Q: What does r2SCAN give for disodium metasilicate (Na2SiO3) (space group Cmc21)?
A: The unit cell volume is 304.1 Å³ and the number of formula units Z is 4.

Task: estimate the r2SCAN result for RbSn2(AsO4)3 (space group R-3c).
Answer: unit cell volume (hexagonal axes, 108 atoms) 1663 Å³